DFT results

Q: What does r2SCAN give for Ti4MnCo3 in P4/mmm?
A: The imaginary part of the dielectric constant due to interband transitions at 0.5 eV is 40, the imaginary part of the dielectric constant due to interband transitions at 0.75 eV is 21, the imaginary part of the dielectric constant due to interband transitions at 1 eV is 14, the imaginary part of the dielectric constant due to interband transitions at 1.25 eV is 17, the imaginary part of the dielectric constant due to interband transitions at 1.5 eV is 22 and the imaginary part of the dielectric constant due to interband transitions at 2 eV is 25.

Task: estimate the PBEsol result for W5MoAl2 in P-4m2.
Answer: incompressibility 263 GPa

Q: What does r2SCAN give for orthorhombic Ba3Ag2Au in Cmmm (remark: metallic, and in good metals electrons carry most of the heat)?
A: The bulk/shear modulus ratio is 2.30, the longitudinal wave speed cL is 2.56 km s⁻¹, the transverse sound velocity is 1.34 km s⁻¹, the mean sound velocity vm is 1.50 km s⁻¹, the Debye temperature is 139 K and the κ_min is 0.28 W/(m K).

Task: estimate the r²SCAN+rVV10 result for monoclinic Cs2KPaS4 in P2/m.
Answer: hole eff. mass (b direction) 1.1 mₑ, effective hole mass along a direction tilted 6° from the c axis 1.2 mₑ and hole effective mass at 6° from the normal to the bc plane 2.4 mₑ

Q: What does HSE06 give for trigonal RbInW2O8 in P-3m1?
A: The theoretical lowest direct band-gap energy E_dir is 6.361 eV.

Task: estimate the r2SCAN result for YVPt6 in P4/mmm.
Answer: incompressibility 214 GPa

Q: What does WC give for orthorhombic PtCuAl in Imma?
A: The theoretical band-gap energy is 0.0 eV.

Q: What does r²SCAN+rVV10 give for orthorhombic Hg(NO3)I in Pnma?
A: The O 2p PDOS per atom integrated over occupied states is 4.5 and the band center ε_2p − E_VBM of occupied O states is -3.12 eV.

Task: estimate the r²SCAN + SOC result for orthorhombic Y2GeNbN5 in Cmc2_1 (remark: The undoped crystal's own electrons and holes change the coefficient by 10 μV/K or more up to 10¹⁸ per cm³ at 600 K and up to 10¹⁹ at 900 K, and the second set's often at heavier doping and lower temperature too. Those values, of which some even have their sign reversed, hang on the gap, and on giving electrons and holes the same relaxation time. r2SCAN usually makes a gap too narrow. HSE06 gives these bands a gap of 1.09 eV).
Answer: intrinsic electrical conductivity divided by the relaxation time at 300 K 1.5e-05 ×10¹⁸ per Ω m s, intrinsic electrical conductivity divided by the relaxation time at 600 K 0.014 ×10¹⁸ per Ω m s and intrinsic electrical conductivity divided by the relaxation time at 900 K 0.18 ×10¹⁸ per Ω m s

Task: estimate the r²SCAN+U result for monoclinic CuNi(SO4)2 in P2_1/c.
Answer: E_above_hull 0.0 meV/atom and density 3.86 g cm⁻³

Q: What does r2SCAN give for Ca3YW6Si8 in P1?
A: The modulus of rigidity (G) is 109 GPa and the Young's modulus (Y) is 267 GPa.

Task: estimate the vdW-DF-C09 result for trigonal RbLiTiF6 in P312.
Answer: lowest optical phonon frequency at Γ (imaginary shown as negative) 62.16 cm-1